Calculated properties

Crystal	Space group	Case	Functional	Remark	Lattice thermal conductivity κL of an individual 100 nm crystallite along the a axis [W m-1 K-1]	κL along b in a single 100 nm grain [W m-1 K-1]	c-axis κph within one 100 nm crystallite [W m-1 K-1]
Fe-langasite Sr3Fe3SbSi2O14	-	temperature: 300 K	r²SCAN+U	-	1.0	1.0	1.6
trigonal SrCd2P2	P-3m1	temperature: 300 K	r²SCAN	-	2.9	2.9	2.0
tetragonal Al2Te5	I4/m	temperature: 300 K	r²SCAN+rVV10	-	1.6	1.6	2.5
SmBS3	Pna21	at 600 K	r²SCAN	-	0.74	0.72	0.93
orthorhombic Ba3Cu2O5	Immm	temperature: 300 K	r²SCAN	-	3.2	3.7	2.2
hexagonal Gd3CuGeS7	P63	temperature: 600 K	r²SCAN	-	0.85	0.85	0.95
defect chalcopyrite zinc thiogallate	I-4	temperature: 600 K	r²SCAN	-	3.4	3.4	4.5
rhombohedral CrMoO3	R-3	temperature: 600 K	r²SCAN+U	-	8.0	8.0	9.6
RbKHg2As2	P-3m1	at 300 K	r²SCAN+rVV10	metallic, and in good metals electrons carry most of the heat; the lattice part leaves out scattering by electrons, so may be too high	1.3	1.3	0.40
monoclinic magnesium sesquicarbide	C2/m	temperature: 300 K	r²SCAN	-	11	9.0	9.8
BaSrZnP2	Cmc21	at 600 K	r²SCAN+rVV10	-	1.0	0.54	0.69
trigonal InAlTeO6	P-31c	temperature: 300 K	r²SCAN	-	9.1	9.1	7.9
LiBa2AlS4	P21/m	at 300 K	r²SCAN+rVV10	-	0.85	1.1	1.1
GaVO4	Cmcm	at 600 K	r²SCAN	-	5.2	4.1	4.3
rhombohedral Na6WO6	R-3	temperature: 300 K	r²SCAN	-	3.1	3.1	2.2
monoclinic manganese(IV) carbonate	P21/c	temperature: 600 K	r²SCAN+U	-	4.9	1.4	3.7
KNaO	P4/nmm	at 300 K	r²SCAN	-	2.3	2.3	1.3
monoclinic Ag2CdGeTe3Se	Cm	temperature: 300 K	r²SCAN+rVV10	-	0.52	0.53	0.40
rhombohedral K2Ta4O11	R-3c	temperature: 300 K	r²SCAN	-	1.5	1.5	2.1
rhombohedral Ca4PtO6	R-3c	temperature: 300 K	r²SCAN	-	2.7	2.7	4.2
Ra2MgCl6	P21/c	at 300 K	r²SCAN+rVV10	-	0.48	0.46	0.47
monoclinic zirconium nitride fluoride	P21/c	temperature: 300 K	r²SCAN	-	3.3	6.4	7.7
monoclinic MnBO3	C2/c	temperature: 300 K	r²SCAN+U	-	9.3	15	6.1
hexagonal Hf2N2S	P63/mmc	temperature: 300 K	r²SCAN	-	14	14	5.3